Computed values

* ordered Zr$_{0.5}$Ti$_{0.5}$O$_{2}$ (No. 12): hybrid DFT (HSE06) unit cell volume 316.6 Å³, number of atoms in the cell 24
* Ga2S2Te (Cc): PET-MAD-S 1.6 (machine-learned potential) unit cell volume 516.4 Å³, number of atoms in the cell 20, volume per atom 25.82 Å³
* ordered In$_{0.25}$Ga$_{0.75}$P$_{0.25}$Sb$_{0.75}$ (No. 160): PET-OMAD-S (machine-learned potential) unit cell volume (hexagonal axes, 24 atoms) 662.7 Å³, volume per atom 27.61 Å³
* Ba$_{2}$Ag$_{2}$In (No. 71): DFT (PBEsol) unit cell volume 298.2 Å³, number of atoms in the cell 10